First-principles data

Q: What does r²SCAN give for Fe3B (Pnma) (+1% biaxial strain in the (010) plane)?
A: The electronic density of states near the Fermi level (within about 0.4 eV) is 0.486 states/eV per atom, the spin polarization P close to the Fermi level is -40.59 % and the largest on-site spin moment is 2.775 μB.

Task: estimate the rev-vdW-DF2 result for Sb3AsTe3 (Pm, No. 6).
Answer: electronic density of states near the Fermi level (within about 0.4 eV) 0.188 states/eV per atom and ΔH_mix relative to Sb4Te3 (R-3m) and As4Te3 (R-3m) 4.011 meV/atom

Task: estimate the GGA-PBEsol result for Mn2NiPdAl4 (Pmmm, No. 47) (1 + 1 superlattice).
Answer: electronic density of states near the Fermi level (within about 0.4 eV) 0.498 states/eV per atom, spin polarization P close to the Fermi level -31.84 %, largest on-site spin moment 2.221 μB, MAE per atom (> 0 for easy axis) 0.115 meV/atom, volumetric magnetocrystalline anisotropy Kmc (positive for easy axis, negative for easy plane) 1.436 MJ/m³ and μ_orb of the most magnetic element 0.026 μB

Task: estimate the GGA-PBEsol result for a neutral Co vacancy in TaMoRh3Co3 (P-6m2) (24-atom cell).
Answer: electronic density of states near the Fermi level (within about 0.4 eV) 0.904 states/eV per atom, spin polarization P close to the Fermi level -6.19 %, total magnetization of the cell 3.144 μB and largest on-site spin moment 0.458 μB

Task: estimate the HSEsol result for a Zr_{Au} center in B11 TiAu (P4/nmm, No. 129) (25% Zr).
Answer: electronic density of states near the Fermi level (within about 0.4 eV) 0.765 states/eV per atom

Q: What does optB88-vdW give for a neutral V_{Ti} center (site 4 of 4) in Ti9ZnIn2 (P4/mmm, No. 123) (24-atom cell)?
A: The electronic density of states near the Fermi level (within about 0.4 eV) is 1.361 states/eV per atom.

Q: What does LDA give for Au3Ag7Zn (P3, No. 143) (remark: doubtful)?
A: The electronic density of states near the Fermi level (within about 0.4 eV) is 0.244 states/eV per atom.

Task: estimate the GGA-PBEsol result for Y6In2C (Fm-3m, No. 225).
Answer: electronic density of states near the Fermi level (within about 0.4 eV) 0.656 states/eV per atom

Task: estimate the WC result for Cr4Mn6AlIn (P4/mmm, No. 123) (1 + 1 superlattice).
Answer: electronic density of states near the Fermi level (within about 0.4 eV) 0.955 states/eV per atom

Task: estimate the r²SCAN result for Ag4Al3GaTe8 (Cm, No. 8) (-1.5% uniaxial strain along [001]).
Answer: electronic density of states near the Fermi level (within about 0.4 eV) 0.068 states/eV per atom, strain energy Es 1.024 meV/atom and uniaxial normal stress (compression negative) -0.698 GPa

Task: estimate the HSE result for a neutral Cu_{Al} center in ZrCuAl2 (C2/m, No. 12) (36-atom cell).
Answer: electronic density of states near the Fermi level (within about 0.4 eV) 0.301 states/eV per atom

Q: What does WC give for Zr2VRe (R-3m, No. 166)?
A: The electronic density of states near the Fermi level (within about 0.4 eV) is 0.861 states/eV per atom and the largest on-site spin moment is 2.272 μB.